Calculated properties

- Be2SnSiP4 in I-4: r2SCAN shifted to the HSE06 gap calculated offset of the absorption onset above the band gap 0.65 eV, direct absorption onset at α = 10 μm⁻¹ 3.33 eV, α_direct at λ = 589 nm 0.51 per μm, ideal solar cell efficiency η (thickness L = 0.5 μm, direct absorption) 12.7 %
- Fe3Co4Si2 in P-3m1: SevenNet-l3i5 (machine-learned potential) frequency of the lowest Γ-point optical mode (negative values denote imaginary frequencies) 83.66 1/cm
- MAX-phase Ti2AlN, +1% [1-100] uniaxial strain: PBEsol frequency of the lowest Γ-point optical mode (negative values denote imaginary frequencies) 105.7 1/cm
- PrTeCl in P4/nmm: r2SCAN+rVV10 and r2SCAN Fröhlich polaron constant α of conduction electrons 0.955, binding energy of the electron polaron 22 meV, electron-polaron mass m_pol 0.46 m0, Fröhlich polaron coupling constant for holes 1.07, hole polaron binding energy 26 meV, m_pol (holes) 0.53 m0
- Zn3InAlTe6 in R3: HSE06 crystallographic density Dx 5.291 g/cc, mean nearest-neighbour (NN) spacing 2.642 angstrom, unit-cell edge length a 7.508 angstrom, c-axis lattice parameter 21.28 angstrom, average distance from the Te site to its first coordination shell 2.695 angstrom
- Heusler Pd2HfAl: AM05 unit-cell edge length a 6.346 angstrom; vs experiment: a = 6.37 Å (L2_1, polycrystal, powder XRD Rietveld)
- CrSbS4 in C2/m: r2SCAN+rVV10 √⟨u²⟩ per Cartesian component for Cr at 0 K 0.042 angstrom, √⟨u²⟩ per Cartesian component for Sb at 0 K 0.036 angstrom, √⟨u²⟩ per Cartesian component for S at 0 K 0.050 angstrom
- Ba2GaSn3 in Cm: r²SCAN EFG Vzz (Ga) 1.57 ×10²¹ V/m², EFG asymmetry (Ga) 0.36, magnitude of e²qQ/h at the Ga site 6.48 MHz, highest pure quadrupole resonance frequency of gallium 3.31 MHz
- Nd3FeO6 in Cmc2_1: HSE06 (remark: 4f levels left out) calculated smallest valence-to-conduction band separation at the same k-point 4.69 eV
- paramelaconite (Cu4O3), calculated at 300 K: r²SCAN frequency at 50% cumulative lattice thermal conductivity 65 1/cm, frequency at 90% cumulative lattice thermal conductivity 191 1/cm
- MAB phase Mn2AlB2 in Cmmm: LDA reflectivity at 58.4 nm (TDDFT) 25.0 %, reflectivity at 30.4 nm (TDDFT) 0.66 %, inverse absorption coefficient α⁻¹ at 58.4 nm from time-dependent density functional theory 9.3 nm, inverse absorption coefficient α⁻¹ at 30.4 nm from time-dependent density functional theory 30.0 nm
- Ba2Pd5In4 in Fmmm: r²SCAN unscreened plasma energy of the conduction electrons 2.83 eV, lowest bare plasma energy over all polarisations 2.50 eV, lowest volume plasmon energy Ep 9.91 eV, plasmonic figure of merit −ε′/ε″ at 633 nm 0.57, solar absorptance of an opaque sample 40 %, visible light transmission (VLT) through a 10 nm film 42 %
- P63/mmc Ti2AlN(0001) on I-42m NiSi3P4(102): r2SCAN+rVV10 (remark: this method failed a lab check: work of separation) work of separation 3.74 J/m²
- Y2Pt3 in C2/m: r²SCAN electronic density of states at the Fermi level N(EF) 0.50 per eV per atom
- Cs2Cu3CoF12 in C2/m: HSE06 calculated smallest valence-to-conduction band separation at the same k-point 0.14 eV
- Pd8PtIn2 in C2/m: r²SCAN 400–700 nm absorption cross section per volume of a sphere in water in the small-particle limit 19 μm²/μm³, 700–1350 nm absorption cross section per volume of a sphere in water in the small-particle limit 4.2 μm²/μm³
- Ta5AlB2 in I4/mcm: r²SCAN lightness (L*) 75, a* coordinate in CIELAB color space 1, b* coordinate in CIELAB colour space 3, metric chroma C*ab 3
- a-ZnO-In2O3-WO3 (molar ratio 68.2:13.6:18.2): r2SCAN+rVV10 (remark: a learned potential made the glass; this method failed its lab check; its conductivities tend to be low) Allen-Feldman thermal conductivity at 300 K 0.706 W/mK, coefficient of thermal diffusivity at 300 K 0.276 mm²/s
- Na2Ti2As2O in I4/mmm: vdW-DF2 unit-cell edge length a 4.153 angstrom, c-axis lattice parameter 15.477 angstrom; vs experiment: a = 4.07, c = 15.288 Å (anti-K2NiF4 type)
- Ca3PdIn3Si2 in P-62m: r²SCAN EFG Vzz (Ca) -0.65 ×10²¹ V/m², EFG asymmetry (Ca) 0.85, magnitude of e²qQ/h at the Ca site 0.639 MHz, highest pure quadrupole resonance frequency of calcium 0.126 MHz, EFG Vzz (Pd) 4.61 ×10²¹ V/m², EFG asymmetry (Pd) 0.00
- Cd2TaAlB8 in P6/mmm: rev-vdW-DF2 calculated E_gap 0.00 eV
- CsCl-type RuSi in Pm-3m, -3.6% uniaxial strain along [111]: vdW-DF-cx frequency of the lowest Γ-point optical mode (negative values denote imaginary frequencies) 195.5 1/cm
- Ba3VO5 in I4/mcm: HSE06 largest sphere-integrated V moment magnitude 0.72 μ_B
- cervantite (antimony tetroxide), p-type transport: HSE06 with spin–orbit coupling peak τ-scaled power factor σS²/τ at 300 K 8.0 ×10¹⁰ W/(m K² s), peak τ-scaled power factor σS²/τ at 600 K 17 ×10¹⁰ W/(m K² s), peak τ-scaled power factor σS²/τ at 900 K 22 ×10¹⁰ W/(m K² s)